When intermetallic BaCa$_{2}$Au$_{4}$ in No. 71 is calculated with DFT-PBE, the unit cell volume (Z = 2) is 382.3 Å³. When intermetallic CuNi$_{3}$ in No. 221 is calculated with DFT-PBEsol, the unit cell volume (Z = 1) is 42.36 Å³. When Ti$_{8}$CdB$_{14}$Sb in No. 164 is calculated with DFT-r2SCAN, the unit cell volume is 488.6 Å³ and the number of atoms in the cell is 48. We ran PET-OMAD-S (machine-learned potential) on BeZnTe$_{2}$ (beryllium zinc telluride) in No. 8 and found that its unit cell volume (Z = 4) is 398.7 Å³ and its volume per atom is 24.92 Å³. When Rb$_{2}$TlTb$_{3}$S$_{6}$ (rubidium thallium terbium sulfide) in No. 12 is calculated with DFT-PBEsol, the unit cell volume (24 atoms) is 626.9 Å³. We ran r²SCAN+rVV10 on C9H13NO3 in P-1 and found that its unit cell volume is 402.0 Å³ and its number of atoms in the cell is 52. When CuGeP2 in I-42d is calculated with PET-OMAD-S (machine-learned potential), the unit cell volume (16 atoms) is 293.3 Å³. When CaLaPd$_{2}$As$_{2}$ (calcium lanthanum palladium arsenide) in No. 164 is calculated with SevenNet-l3i5 (machine-learned potential), the unit cell volume (6 atoms) is 132.2 Å³. When sodium tetrafluoroscandate in No. 166 is calculated with DFT-PBE, the unit cell volume (hexagonal axes) is 229.1 Å³ and the number of atoms in the cell is 18. We ran PET-OMAD-S+D3(BJ) (machine-learned potential) on Zn$_{2}$NBr in No. 156 and found that its unit cell volume is 67.11 Å³, its number of formula units Z is 1 and its volume per atom is 16.78 Å³. We ran PET-OMat-S (machine-learned potential) on SrLa2Cu3Ag3 in P-62m and found that its unit cell volume is 212.1 Å³, its number of atoms in the cell is 9 and its volume per atom is 23.56 Å³. We ran r²SCAN+rVV10 on fcc elemental tin and found that its unit cell volume (4 atoms) is 107.3 Å³. When InCu7O4 in P2/m is calculated with DFT-r2SCAN, the unit cell volume (Z = 1) is 169.9 Å³. When Dy$_{2}$Tm$_{3}$S$_{6}$ (dysprosium thulium sulfide) in No. 12 is calculated with DFT-r2SCAN, the unit cell volume (22 atoms) is 483.3 Å³. When B1 calcium monotelluride is calculated with DFT-PBE, the unit cell volume is 260.8 Å³ and the number of atoms in the cell is 8. When InAl$_{4}$BP$_{6}$ in No. 8 is calculated with PET-MAD-S 1.6 (machine-learned potential), the unit cell volume (Z = 2) is 475.4 Å³. When intermetallic MnCo$_{2}$NiAl$_{4}$ in No. 65 is calculated with SevenNet-l3i5 (machine-learned potential), the unit cell volume is 387.4 Å³ and the number of atoms in the cell is 32. When NpNi2Si2 in I4/mmm is calculated with SevenNet-0 (machine-learned potential), the unit cell volume is 146.4 Å³ and the number of atoms in the cell is 10. When Rb2HgBr4 in P21 is calculated with r²SCAN+rVV10, the unit cell volume (Z = 2) is 513.2 Å³. We ran SevenNet-l3i5 (machine-learned potential) on intermetallic Ca$_{3}$YSc$_{2}$Pt$_{6}$ in No. 5 and found that its unit cell volume is 516.9 Å³ and its number of formula units Z is 2. When SnZn$_{2}$O$_{3}$ (tin zinc oxide) in No. 8 is calculated with DFT (LDA), the unit cell volume (24 atoms) is 317.3 Å³. We ran PET-OMat-S (machine-learned potential) on NiAsO$_{4}$ in No. 109 and found that its unit cell volume is 236.8 Å³ and its number of formula units Z is 4. We ran r²SCAN+rVV10 on hexagonal BaTh₃Ir₂ in P6/mmm and found that its unit cell volume is 187.4 Å³ and its number of formula units Z is 1. When Ba$_{2}$As (barium arsenide) in No. 139 is calculated with DFT-PBEsol, the unit cell volume (12 atoms) is 428.0 Å³.